Simulation summary

With r2SCAN, we obtain for ZrMnFe in Pm an E above hull of 54 meV/atom, a cohesive energy E_c of 4.66 eV/atom, a DOS at E_F of 0.62 per eV per atom, a band-structure Sommerfeld coefficient γ_band of 4.38 mJ/(mol K²) and a D_calc of 7.20 g/cm³.
With r2SCAN, we obtain for Co2FeW in Fm-3m an E above hull of 202 meV/atom, a cohesive energy E_c of 5.43 eV/atom, a DOS at E_F of 0.57 per eV per atom, a band-structure Sommerfeld coefficient γ_band of 5.40 mJ/(mol K²), a D_calc of 11.93 g/cm³ and an energy of formation including the spin-orbit interaction of 0.102 eV/atom.
With r²SCAN+rVV10, we obtain for Zn2Ba3Sb4 in C2/m an E above hull of 10 meV/atom, a cohesive energy E_c of 3.28 eV/atom, a DOS at E_F of 0.10 per eV per atom, a band-structure Sommerfeld coefficient γ_band of 2.16 mJ/(mol K²), a D_calc of 5.75 g/cm³ and an energy of formation including the spin-orbit interaction of -0.927 eV/atom.
Calculations on Mn4VTa in F-43m with r2SCAN yield an E above hull of 148 meV/atom, a cohesive energy E_c of 4.23 eV/atom, a DOS at E_F of 0.66 per eV per atom, a band-structure Sommerfeld coefficient γ_band of 9.36 mJ/(mol K²), a D_calc of 9.24 g/cm³ and an energy of formation including the spin-orbit interaction of 0.022 eV/atom.
Calculations on Rh4NbHf5 in P4/mmm with r2SCAN yield an E above hull of 43 meV/atom, a cohesive energy E_c of 6.72 eV/atom, a DOS at E_F of 0.72 per eV per atom, a band-structure Sommerfeld coefficient γ_band of 17.1 mJ/(mol K²), a D_calc of 13.11 g/cm³ and an energy of formation including the spin-orbit interaction of -0.728 eV/atom.
With r2SCAN, we obtain for Ni3Au5 in Cmmm an E above hull of 129 meV/atom, a cohesive energy E_c of 3.76 eV/atom, a DOS at E_F of 0.67 per eV per atom, a band-structure Sommerfeld coefficient γ_band of 12.64 mJ/(mol K²), a D_calc of 16.05 g/cm³ and an energy of formation including the spin-orbit interaction of 0.107 eV/atom.
With r2SCAN, we obtain for LaCr2B6 in Immm an E above hull of 28 meV/atom, a cohesive energy E_c of 5.85 eV/atom, a DOS at E_F of 0.32 per eV per atom, a band-structure Sommerfeld coefficient γ_band of 6.84 mJ/(mol K²) and a D_calc of 5.85 g/cm³.
Calculations on RhVAs in P-62m with r2SCAN yield an E above hull of 32 meV/atom, a cohesive energy E_c of 4.91 eV/atom, a DOS at E_F of 0.15 per eV per atom, a band-structure Sommerfeld coefficient γ_band of 1.08 mJ/(mol K²) and a D_calc of 8.60 g/cm³.
Calculations on La2CrPdAs2O2 in P-4m2 with r2SCAN yield an E above hull of 0.0 meV/atom, a cohesive energy E_c of 5.44 eV/atom, a DOS at E_F of 0.38 per eV per atom, a band-structure Sommerfeld coefficient γ_band of 7.12 mJ/(mol K²) and a D_calc of 6.85 g/cm³.
Calculations on In5ZnTe8 in C2 with r²SCAN+rVV10 yield an E above hull of 52 meV/atom, a cohesive energy E_c of 2.89 eV/atom, a DOS at E_F of 0.40 per eV per atom, a band-structure Sommerfeld coefficient γ_band of 13.0 mJ/(mol K²), a D_calc of 5.64 g/cm³ and an energy of formation including the spin-orbit interaction of -0.393 eV/atom.
With r2SCAN, we obtain for Ni3Al4 in Ia-3d an E above hull of 0.0 meV/atom, a cohesive energy E_c of 4.70 eV/atom, a DOS at E_F of 0.32 per eV per atom, a band-structure Sommerfeld coefficient γ_band of 5.32 mJ/(mol K²) and a D_calc of 5.21 g/cm³.
With r2SCAN, we obtain for PdNb4Ta5 in P4/mmm an E above hull of 47 meV/atom, a cohesive energy E_c of 7.01 eV/atom, a DOS at E_F of 1.03 per eV per atom, a band-structure Sommerfeld coefficient γ_band of 24.2 mJ/(mol K²), a D_calc of 12.97 g/cm³ and an energy of formation including the spin-orbit interaction of -0.054 eV/atom.
With r2SCAN, we obtain for Cu2YLa2 in P4/mbm an E above hull of 78 meV/atom, a cohesive energy E_c of 4.04 eV/atom, a DOS at E_F of 0.98 per eV per atom, a band-structure Sommerfeld coefficient γ_band of 11.60 mJ/(mol K²) and a D_calc of 6.29 g/cm³.
Calculations on RuSc2Y in P4/mmm with r2SCAN yield an E above hull of 63 meV/atom, a cohesive energy E_c of 4.94 eV/atom, a DOS at E_F of 0.97 per eV per atom, a band-structure Sommerfeld coefficient γ_band of 9.16 mJ/(mol K²) and a D_calc of 5.12 g/cm³.
With r2SCAN, we obtain for Y2Ni3AgSi4 in P-4m2 an E above hull of 59 meV/atom, a cohesive energy E_c of 5.10 eV/atom, a DOS at E_F of 0.37 per eV per atom, a band-structure Sommerfeld coefficient γ_band of 8.8 mJ/(mol K²) and a D_calc of 6.15 g/cm³.
Calculations on CoIr in Pmmn with r2SCAN yield an E above hull of 29 meV/atom, a cohesive energy E_c of 5.90 eV/atom, a DOS at E_F of 0.79 per eV per atom, a band-structure Sommerfeld coefficient γ_band of 3.72 mJ/(mol K²), a D_calc of 16.28 g/cm³ and an energy of formation including the spin-orbit interaction of 0.022 eV/atom.
With r2SCAN, we obtain for NiYBaS3 in Cmcm an E above hull of 36 meV/atom, a cohesive energy E_c of 5.19 eV/atom, a DOS at E_F of 0.21 per eV per atom, a band-structure Sommerfeld coefficient γ_band of 3.06 mJ/(mol K²) and a D_calc of 4.60 g/cm³.
Calculations on BiPd9Ca2 in P4/mmm with r2SCAN yield an E above hull of 36 meV/atom, a cohesive energy E_c of 4.05 eV/atom, a DOS at E_F of 0.62 per eV per atom, a band-structure Sommerfeld coefficient γ_band of 17.5 mJ/(mol K²), a D_calc of 10.07 g/cm³ and an energy of formation including the spin-orbit interaction of -0.409 eV/atom.
With r2SCAN, we obtain for Zr2Mg in I4/mmm an E above hull of 13 meV/atom, a cohesive energy E_c of 4.37 eV/atom, a DOS at E_F of 0.77 per eV per atom, a band-structure Sommerfeld coefficient γ_band of 5.43 mJ/(mol K²) and a D_calc of 4.92 g/cm³.
Calculations on Al3Co2Sr in Cmcm with r2SCAN yield an E above hull of 121 meV/atom, a cohesive energy E_c of 3.99 eV/atom, a DOS at E_F of 0.55 per eV per atom, a band-structure Sommerfeld coefficient γ_band of 7.86 mJ/(mol K²) and a D_calc of 4.54 g/cm³.
Calculations on BaRuAs in P4/nmm with r²SCAN+rVV10 yield an E above hull of 150 meV/atom, a cohesive energy E_c of 4.76 eV/atom, a DOS at E_F of 0.62 per eV per atom, a band-structure Sommerfeld coefficient γ_band of 4.38 mJ/(mol K²) and a D_calc of 6.08 g/cm³.
With r²SCAN+rVV10, we obtain for VRhTe4 in Cm an E above hull of 69 meV/atom, a cohesive energy E_c of 3.91 eV/atom, a DOS at E_F of 0.49 per eV per atom, a band-structure Sommerfeld coefficient γ_band of 6.96 mJ/(mol K²), a D_calc of 7.31 g/cm³ and an energy of formation including the spin-orbit interaction of -0.442 eV/atom.
Calculations on Al6Rh5Ni in Immm with r2SCAN yield an E above hull of 27 meV/atom, a cohesive energy E_c of 5.51 eV/atom, a DOS at E_F of 0.44 per eV per atom, a band-structure Sommerfeld coefficient γ_band of 12.4 mJ/(mol K²) and a D_calc of 7.81 g/cm³.
Calculations on MnCu2S3 in C2/m with r2SCAN yield an E above hull of 70 meV/atom, a cohesive energy E_c of 3.81 eV/atom, a DOS at E_F of 0.41 per eV per atom, a band-structure Sommerfeld coefficient γ_band of 5.82 mJ/(mol K²) and a D_calc of 4.51 g/cm³.
Calculations on Y5AlSn2 in I4/mcm with r2SCAN yield an E above hull of 97 meV/atom, a cohesive energy E_c of 4.45 eV/atom, a DOS at E_F of 0.63 per eV per atom, a band-structure Sommerfeld coefficient γ_band of 11.84 mJ/(mol K²), a D_calc of 5.17 g/cm³ and an energy of formation including the spin-orbit interaction of -0.608 eV/atom.
Calculations on Ag3Mg9La in C2/m with r2SCAN yield an E above hull of 0.0 meV/atom, a cohesive energy E_c of 2.32 eV/atom, a DOS at E_F of 0.47 per eV per atom, a band-structure Sommerfeld coefficient γ_band of 14.3 mJ/(mol K²) and a D_calc of 3.99 g/cm³.
Calculations on Cr2LiNa3S6 in C2/m with r2SCAN yield an E above hull of 118 meV/atom, a cohesive energy E_c of 3.55 eV/atom, a DOS at E_F of 0.34 per eV per atom, a band-structure Sommerfeld coefficient γ_band of 9.7 mJ/(mol K²) and a D_calc of 2.85 g/cm³.
With r2SCAN, we obtain for In3PdCa6 in P21/m an E above hull of 53 meV/atom, a cohesive energy E_c of 2.88 eV/atom, a DOS at E_F of 0.46 per eV per atom, a band-structure Sommerfeld coefficient γ_band of 10.7 mJ/(mol K²) and a D_calc of 3.98 g/cm³.
With r²SCAN+rVV10, we obtain for AuPd2Fr2As2 in C2/m an E above hull of 42 meV/atom, a DOS at E_F of 0.29 per eV per atom, a band-structure Sommerfeld coefficient γ_band of 4.83 mJ/(mol K²), a D_calc of 7.55 g/cm³ and an energy of formation including the spin-orbit interaction of -0.467 eV/atom.
With r2SCAN, we obtain for ZnIrCoHf in F-43m an E above hull of 85 meV/atom, a cohesive energy E_c of 5.45 eV/atom, a DOS at E_F of 0.32 per eV per atom, a band-structure Sommerfeld coefficient γ_band of 3.00 mJ/(mol K²), a D_calc of 13.99 g/cm³ and an energy of formation including the spin-orbit interaction of -0.533 eV/atom.
Calculations on Pd12Sr2Ge7 in P-6 with r2SCAN yield an E above hull of 8 meV/atom, a cohesive energy E_c of 4.44 eV/atom, a DOS at E_F of 0.48 per eV per atom, a band-structure Sommerfeld coefficient γ_band of 23.5 mJ/(mol K²) and a D_calc of 9.12 g/cm³.
With r2SCAN, we obtain for Ti4Cu3Zn2 in C2/m an E above hull of 63 meV/atom, a cohesive energy E_c of 3.84 eV/atom, a DOS at E_F of 0.65 per eV per atom, a band-structure Sommerfeld coefficient γ_band of 13.68 mJ/(mol K²) and a D_calc of 6.57 g/cm³.